1. SrCuAsF (P4/nmm, no. 129): r²SCAN+rVV10 magnetic moment 0.00 μB per formula unit